Computed values

| crystal | symmetry | functional | elastic constant (C11) [GPa] | elastic constant (C12) [GPa] | elastic constant (C13) [GPa] | elastic constant (C22) [GPa] | elastic constant (C23) [GPa] | elastic constant (C33) [GPa] |
|---|---|---|---|---|---|---|---|---|
| YGe | Cmcm, no. 63 | r2SCAN | 150 | 53.4 | 59.4 | 128 | 48.2 | 145 |
| Na₂CoU₂(C₂O₄)₆·4H₂O | P1̄, no. 2 | r²SCAN+U | 110 | 17.7 | 22.2 | 91.1 | 26.9 | 68.5 |